Computed values

At the r²SCAN with HSE06 band edges level, an O vacancy (V_O) in C3A (space group No. 139) (at (0, 0.5, 0.08), Wyckoff 8g, synthesis conditions most conducive to this defect) shows a defect formation energy E^f for a mid-gap Fermi level of -0.69 eV.
According to HSE06, strontium tetrafluoroberyllate (space group No. 88) has a theoretical direct gap Eg^dir of 10.09 eV.
At the r2SCAN level, YAgAu2 (space group No. 225) shows a volume per atom of 20.2 Å³ per atom.
According to PBEsol+Gutzwiller, Ti6Al2N (space group I4/mmm) (bands: pbesol) has a Gutzwiller mass enhancement m*/m of 1.10, a Gutzwiller linear specific-heat coefficient γ per f.u. of 27.1 mJ/(mol K²) and a r.m.s. on-site magnetic moment per Cartesian component at the largest-moment site (Gutzwiller method) of 1.58 μB.
At the r2SCAN level, GdAuAl4Ge2 (space group No. 166) shows an intensity reflection coefficient at 450 nm of 51 %, an intensity reflection coefficient at 550 nm of 48 %, an intensity reflection coefficient at 633 nm of 47 % and an intensity reflection coefficient at 650 nm of 46 %.
According to r2SCAN, MgZrZn2 (space group No. 123) has a bare Drude plasma energy of 5.02 eV, a minimum unscreened plasma energy over polarizations of 3.74 eV, a ħω of the lowest plasmon of 14.56 eV, a solar absorptance αs (opaque) of 46 %, a visible light transmission (VLT) through a 10 nm film of 31 % and a width of the hyperbolic region of 0.00 eV.
According to MS-PBEl, MgZr3As (space group No. 221) has a heat of formation of -0.10 eV per atom.
At the r2SCAN level, SrPtCuZn (space group No. 160) shows a minimum optical phonon frequency ω_min at the Γ point (imaginary modes negative) of 68.59 cm^-1.